DFT results

orthorhombic AsBiS3 (Pna2_1) by hybrid DFT (HSE06) -> calculated minimum direct band gap 2.07 eV, calculated band gap in the presence of spin-orbit coupling 1.41 eV
rhombohedral B2CrO6Zn (R-3) by r²SCAN+U shifted to the HSE06 gap -> calculated blueshift of the absorption onset from the bandgap 0.42 eV, threshold energy for direct absorption of 10 per micrometer 2.21 eV, direct optical absorption coefficient α at λ = 589 nm 0.00 per μm, maximum theoretical PV efficiency for a 0.5-micrometer-thick absorber (direct absorption only) 14.1 %